Simulation summary

compound, symmetry, functional, result
cubic BAs, "F-43m, No. 216", r2SCAN, cell volume 109.5 Å³; number of atoms in the cell 8; volume per atom 13.69 Å³
Lu3NiGa2Mg3, P-62m, PBEsol, cell volume 180.7 Å³; number of atoms in the cell 9
cubic SrKSb, "F-43m, No. 216", r2SCAN+rVV10, cell volume (Z = 4) 504.7 Å³
tetragonal Al4NiCs2Si2, "I4/mmm, No. 139", PBEsol, cell volume 425.2 Å³; number of atoms in the cell 18
tetragonal Zr2ThBaON4, "P4/mmm, No. 123", r2SCAN, cell volume 140.7 Å³; number of atoms in the cell 9
tetragonal SnRhSr, "P4/nmm, No. 129", HISS, cell volume 153.8 Å³; number of atoms in the cell 6
RbLi2Sb, Fm-3m, SevenNet-l3i5 (machine-learned potential), cell volume 418.4 Å³; number of formula units Z 4
orthorhombic YTeBr, "Pmmn, No. 59", r2SCAN+rVV10, cell volume (Z = 2) 207.9 Å³
tetragonal InPd4PtGe, "P4/mmm, No. 123", PBEsol, cell volume (Z = 1) 111.1 Å³
Au2GeS3, Cc, PBEsol, cell volume (Z = 4) 517.3 Å³; volume per atom 21.56 Å³
orthorhombic Al3La2C, "Imm2, No. 44", MS0, cell volume (12 atoms) 256.1 Å³
cubic MoSi2, "Fm-3m, No. 225", LDA, cell volume 192.3 Å³; number of atoms in the cell 12; volume per atom 16.02 Å³
monoclinic CsH2N, "Cm, No. 8", HSE06, cell volume 157.1 Å³; number of formula units Z 2; volume per atom 19.64 Å³
monoclinic RuY2O7, "P2_1, No. 4", r2SCAN+rVV10, cell volume (80 atoms) 1121 Å³
hexagonal Al2Sc, "P6_3/mmc, No. 194", BEEF-vdW, cell volume 216.7 Å³; number of atoms in the cell 12
orthorhombic ordered Hf0.5Zr0.5Si2, "Pmma, No. 51", PET-OMAD-S (machine-learned potential), cell volume 193.2 Å³; number of atoms in the cell 12; volume per atom 16.10 Å³
orthorhombic Ir2Cr, "Cmcm, No. 63", r2SCAN, cell volume 159.3 Å³; number of formula units Z 4; volume per atom 13.27 Å³
trigonal ZnCd2O3, "P-3m1, No. 164", r2SCAN, cell volume 72.01 Å³; number of formula units Z 1
monoclinic RuRb4O4, "C2/m, No. 12", PBEsol, cell volume 374.7 Å³; number of formula units Z 2
SnSi6, P-3m1, r2SCAN, cell volume (28 atoms) 602.0 Å³
RhPd8, I4/mmm, r2SCAN, cell volume 268.2 Å³; number of formula units Z 2
Mo4AlC3, P63/mmc, PET-OMAD-S (machine-learned potential), cell volume (Z = 2) 187.4 Å³
bcc Ta, -, PBE, cell volume (2 atoms) 36.59 Å³
monoclinic WNb3B4, "Cm, No. 8", MS-PBEl, cell volume 177.0 Å³; number of formula units Z 2